First-principles data

hexagonal Zn3ScLa2 (space group P63/mmc, #194) by r2SCAN meta-GGA → bare plasma frequency ω_pl 2.99 eV, root-mean-square Fermi velocity 2.92 ×10⁵ m/s, electrical resistivity times electron MFP 17.6 ×10⁻¹⁶ Ω m², ω_p,min 2.44 eV, ω_p,max 3.24 eV, product of bulk resistivity and mean free path (ρ_0λ) along the optimal axis 15.9 ×10⁻¹⁶ Ω m²
monoclinic RuKO3 (space group P21/c, #14), (001) in-plane biaxial strain of +1% by r2SCAN meta-GGA (remark: doubtful: two programs disagree under PBEsol) → largest local spin magnetic moment μ_spin 0.492 μB, E_strain 0.645 meV atom⁻¹
orthorhombic MoSr2BaN4 (space group Pmn21, #31) by r2SCAN meta-GGA → highest longitudinal piezoelectric constant e 0.89 C/m², largest longitudinal piezoelectric modulus d 41.3 pC/N, maximum shear piezoelectric response d_shear 57.9 pC/N, magnitude of the hydrostatic piezoelectric strain constant 8.2 pC/N, longitudinal g_max 234 mV m/N, maximum thickness-mode electromechanical coupling coefficient k_t² 7.7 %
monoclinic La6SbAs3P2 (space group C2/m, #12) by r2SCAN+rVV10 → E_form -1.8 eV per atom
K2MoI2Cl4 (space group C2/m) by r2SCAN+U+rVV10 → calculated energy band gap 0.9 eV
cubic perovskite strontium ferrate(IV) (space group Pm-3m, #221), Al at the Fe position (AlFe), 1/8 substitution by HSE06 hybrid DFT (remark: doubtful) → spin polarization near the Fermi level 97.54 %
tetragonal RhNb (space group P4/mmm, #123), (100) biaxial strain, ε_∥ = +1.6%, ε_⊥ = 0 by r2SCAN meta-GGA → lowest ω_opt(Γ) (< 0 if imaginary) 140.1 cm-1
tetragonal Ti2Sc2O5Se2 (space group I4/mmm, #139) by r2SCAN meta-GGA → main component V_zz of the EFG tensor at Sc 2.60 ×10²¹ V/m², (V_xx − V_yy)/V_zz at the Sc site 0.00, magnitude of C_Q(Sc) 13.8 MHz, frequency of the uppermost Sc NQR line 2.96 MHz, main component V_zz of the EFG tensor at Ti 3.12 ×10²¹ V/m², (V_xx − V_yy)/V_zz at the Ti site 0.00